Computed values

| Compound | Symmetry | Case | Theory | Remark | r²SCAN barrier height Eb for dissociative chemisorption of gaseous H₂S [eV] |
|---|---|---|---|---|---|
| Pd₆Au₃Ga intermetallic | P2₁/m, No. 11 | (3 1 -1) surface plane | r2SCAN | on (31−1), with the saddle 0.72 eV below the gas | 0.00 |